Computed values

GGA-PBEsol gives Be2Ge2PBi2As [#1] a cell volume of 180.1 Å³ and a number of formula units Z of 1.

r²SCAN predicts that SrCa2WN4 [#31] has a volume of the unit cell of 282.3 Å³ and a number of formula units Z of 2.

GGA-PBEsol predicts that V5Se2S2 [#12] has a unit cell volume (18 atoms) of 258.5 Å³ and a volume per atom of 14.36 Å³.

GGA-PBEsol predicts that Ba2IrPtO6 [Fm-3m] (remark: not the ground state) has a unit-cell volume (40 atoms) of 530.5 Å³.